First-principles data

Y3Sc3Zn2N2 [No. 166], periodic 1/1 multilayer; GGA-PBEsol; volume 19 Å³/atom
KAg2PSe4 [No. 121]; r2SCAN+rVV10 shifted to the HSE06 gap; calculated onset above band gap 1.25 eV; onset of direct absorption at 10 per μm 2.86 eV; direct absorption at 589 nm 0.060 per μm; efficiency of an ideal solar cell 0.5 μm thick by direct absorption 6.2 %
V5Ge3 [No. 193], +2% [1-100] uniaxial strain, lateral dimensions fixed; r²SCAN (remark: doubtful); density of states within about 0.4 eV of the Fermi level 0.696 states/eV per atom; spin polarisation near the Fermi level 17.04 %; largest spin moment on one atom 1.223 μB; energy relative to the unstrained cell 4.653 meV/atom; uniaxial stress, positive in tension 5.530 GPa
Fe2Te4O11 [No. 14]; r2SCAN+U; distance to the next valence band of its spin 0.00 eV
HoPO4 [I41/amd], holes; HSE; Seebeck coefficient at 300 K (doping 1e+18 per cm³) 673 μV/K; Seebeck coefficient at 300 K (doping 1e+19 per cm³) 476 μV/K; Seebeck coefficient at 300 K (doping 1e+20 per cm³) 283 μV/K; Seebeck coefficient at 300 K (doping 1e+21 per cm³) 140 μV/K
C11H19NO5 [No. 4]; HSE; calculated least direct gap 6.37 eV; calculated band gap with spin-orbit coupling 6.37 eV
SrGa2Al3 [C2/m]; r²SCAN; formation energy -0.3 eV/atom
C28H20Br2HgN8O2 [No. 2]; r2SCAN+SOC; r2SCAN gap with the coupling 1.84 eV
SrPbF4 [No. 123]; r2SCAN+rVV10; density 6.22 g/cm³; energy above competing phases 5 meV/atom; cohesive energy 4.86 eV/atom
KBe2CrF8 [R-3]; r2SCAN+U shifted to the HSE06 gap; onset of direct absorption at 1 per μm 6.19 eV; calculated onset above band gap 0.13 eV; onset of direct absorption at 10 per μm 7.23 eV; direct absorption at 589 nm 0.00 per μm; efficiency of an ideal solar cell 0.5 μm thick by direct absorption 0.0 %
Tl4CaCd3F12 [Im-3m]; r2SCAN shifted to the HSE06 gap; refractive index at long wavelengths 1.73; electronic permittivity 3.00; refractive index at 589 nm 1.76; Abbe number 35; onset of direct absorption at 1 per μm 5.43 eV; calculated onset above band gap 0.05 eV
Hg2CdSeS2 [No. 44]; r2SCAN+rVV10; formation energy -0.4 eV/atom